At the r2SCAN level, GdMnAl4 (space group Cmcm, #63) shows a unit-cell volume of 437.5 Å³, a number of atoms in the cell of 24 and a volume per atom of 18.23 Å³.
At the GFN1-xTB (tight binding) level, Ga2Al4P5As (space group P3m1) shows a unit cell volume of 261.6 Å³ and a number of formula units Z of 1.
At the PBE+D3(BJ) level, W2SSe3 (space group C2/m) shows a conventional cell volume of 462.2 Å³, a number of formula units Z of 4 and a volume per atom of 19.26 Å³.
At the MACE-MPA-0 (machine-learned potential) level, SrScCuS3 (space group Cmcm, #63) shows a cell volume of 484.2 Å³ and a number of atoms in the cell of 24.
According to PBEsol, PbHgTe2 (space group R-3m, #166) has a unit cell volume (hexagonal axes) of 360.8 Å³, a number of formula units Z of 3 and a volume per atom of 30.06 Å³.
At the r2SCAN level, WGa2 (space group Cmcm, #63) shows a unit cell volume (Z = 4) of 180.8 Å³ and a volume per atom of 15.07 Å³.
At the LDA+U level, TiAgF6 (space group P-1, #2) shows a conventional cell volume of 98.82 Å³, a number of formula units Z of 1 and a volume per atom of 12.35 Å³.
At the r2SCAN+rVV10 level, AgHg2BS4 (space group Pmn21, #31) shows a volume of the conventional unit cell of 327.5 Å³ and a number of formula units Z of 2.
At the r2SCAN level, Mn7Fe3 (space group P21) shows a volume of the unit cell of 269.4 Å³ and a number of atoms in the cell of 20.
According to r2SCAN+SOC, Ca2CdSi (space group Fm-3m, #225) has a cell volume (Z = 4) of 398.6 Å³.
At the PBEsol level, GaAlAs2 (space group P3m1, #156) shows a conventional cell volume of 91.23 Å³ and a number of formula units Z of 1.
According to RPBE, CsCl-type CoGa has a unit-cell volume (2 atoms) of 24.74 Å³.
According to PBEsol, Nb10GaGe (space group C2/m) has a cell volume V of 408.2 Å³, a number of atoms in the cell of 24 and a volume per atom of 17.01 Å³.
According to r2SCAN, CsPt2In (space group C2/c, #15) has a cell volume V of 412.3 Å³ and a number of atoms in the cell of 16.
According to r2SCAN, Sr2AgTcO6 (space group P21/c, #14) has a conventional cell volume of 275.2 Å³, a number of atoms in the cell of 20 and a volume per atom of 13.76 Å³.
At the PBEsol level, SnGe4Si (space group P3m1, #156) shows a cell volume of 144.7 Å³ and a number of atoms in the cell of 6.
According to r2SCAN, Sr2TiRuO6 (space group P4/mmm) has a cell volume of 120.1 Å³, a number of formula units Z of 1 and a volume per atom of 12.01 Å³.
According to PBE+D3(BJ), In8Te3Se3S2 (space group P3m1, #156) has a cell volume V of 487.6 Å³ and a number of atoms in the cell of 16.
According to PBEsol, HfTi3Se8 (space group I-42m, #121) has a conventional cell volume of 516.1 Å³ and a number of formula units Z of 2.
At the PET-OMat-S (machine-learned potential) level, MnCo2PdNi4 (space group P-4m2) shows a cell volume (8 atoms) of 92.69 Å³.
At the r2SCAN level, V2Rh2In (space group I4/mmm, #139) shows a unit cell volume of 147.6 Å³ and a number of formula units Z of 2.
According to PBE, NiCu5 (space group C2/m, #12) has a volume of the conventional unit cell of 141.8 Å³ and a number of atoms in the cell of 12.
At the PBEsol level, HfNbO4 (space group R-3m, #166) shows a cell volume V (hexagonal axes, 18 atoms) of 185.9 Å³.
At the BLYP level, tetradymite-type Sb2Te2Se (remark: it relaxed far from the starting structure) shows a cell volume V (hexagonal axes, 15 atoms) of 819.3 Å³ and a volume per atom of 54.62 Å³.
According to PET-OMat-S (machine-learned potential), BeCd6S7 (space group R3m, #160) has a conventional cell volume (hexagonal axes) of 1028 Å³ and a number of formula units Z of 3.
According to PBEsol, Sr4PbO5 (space group I4, #79) has a volume of the conventional unit cell of 338.9 Å³ and a number of atoms in the cell of 20.
According to PET-MAD-S 1.6 (machine-learned potential), CuPS3 (space group P1, #1) has a volume of the unit cell (10 atoms) of 212.7 Å³.
At the HSE06 level, SrLaMgSbO6 (space group P21, #4) shows a volume of the conventional unit cell of 252.8 Å³, a number of formula units Z of 2 and a volume per atom of 12.64 Å³.
According to r2SCAN, PdSeBr (space group P42/mmc, #131) has a volume of the unit cell of 293.6 Å³, a number of atoms in the cell of 12 and a volume per atom of 24.47 Å³.
According to PBE, β-TaNO (space group P21/c, #14) has a unit cell volume of 130.7 Å³ and a number of formula units Z of 4.
According to LDA, RuVO4 (space group Cmmm) has a cell volume (Z = 2) of 116.1 Å³.
According to PBEsol, normal spinel MgIn2O4 has a volume of the conventional unit cell of 713.5 Å³ and a number of formula units Z of 8.